{"formula": "Al4CuPtEu2", "sg": "Amm2, No. 38", "xc": "r2SCAN", "K_0 [GPa]": 62}
{"formula": "MoHf4S", "sg": "C2/m, No. 12", "xc": "r2SCAN", "K_0 [GPa]": 132}
{"formula": "Sn2FeCaO6", "sg": "P42/nmc, No. 137", "xc": "r2SCAN+U", "K_0 [GPa]": 184}
{"formula": "In3Li13", "sg": "Fd-3m, No. 227", "xc": "r2SCAN", "K_0 [GPa]": 23}
{"formula": "Sr2MgRh", "sg": "R3m", "xc": "r2SCAN+rVV10", "K_0 [GPa]": 22}
{"formula": "GaPd2Sc2", "sg": "C2/c, No. 15", "xc": "r2SCAN", "K_0 [GPa]": 114}
{"formula": "AlPd5Sb", "sg": "P4/mmm, No. 123", "xc": "r2SCAN", "K_0 [GPa]": 158}
{"formula": "Ba3WO5Cl2", "sg": "Cmcm", "xc": "r2SCAN", "K_0 [GPa]": 47}
{"formula": "Mg2CaN2", "sg": "P-3m1, No. 164", "xc": "r2SCAN", "K_0 [GPa]": 111}
{"formula": "InZr2Y", "sg": "Cmcm, No. 63", "xc": "r2SCAN", "K_0 [GPa]": 70}
{"formula": "Zr2N2Se", "sg": "P63/mmc", "xc": "r2SCAN", "K_0 [GPa]": 160}
{"formula": "Li12SiCl16", "sg": "I-43m", "xc": "r2SCAN", "K_0 [GPa]": 23}
{"formula": "FeTaAs", "sg": "P-62m, No. 189", "xc": "PET-OMat-S (machine-learned potential)", "K_0 [GPa]": 202}
{"formula": "Au4LaBa3", "sg": "P4/mmm, No. 123", "xc": "r2SCAN", "K_0 [GPa]": 43}
{"formula": "In6P3AsSb2", "sg": "P3m1, No. 156", "xc": "PBEsol", "K_0 [GPa]": 54}
{"formula": "Fe2AgSbTe4", "sg": "I-42m, No. 121", "xc": "SevenNet-l3i5 (machine-learned potential)", "remark": "not the ground state; doubtful: it relaxed to a cell whose proportions differ from the given one's by over 8%", "K_0 [GPa]": 39}
{"formula": "PdAg4Au3", "sg": "C2/m", "xc": "r2SCAN", "K_0 [GPa]": 130}
{"formula": "Hf2MgCaO6", "sg": "P42/nmc, No. 137", "xc": "r2SCAN", "K_0 [GPa]": 186}
{"formula": "La3GaSe2", "sg": "Immm", "xc": "r2SCAN+rVV10", "K_0 [GPa]": 65}
{"formula": "WTa2", "sg": "C2/m, No. 12", "xc": "r2SCAN", "K_0 [GPa]": 234}
{"formula": "In4Mg5", "sg": "I4/mmm, No. 139", "xc": "r2SCAN", "K_0 [GPa]": 46}
{"formula": "CoHoC2", "sg": "Amm2, No. 38", "xc": "r2SCAN", "K_0 [GPa]": 186}
{"formula": "MnAl6C5", "sg": "P2/c", "xc": "r2SCAN", "K_0 [GPa]": 160}
{"formula": "SrCaZr2O6", "sg": "Cmmm", "xc": "r2SCAN", "K_0 [GPa]": 159}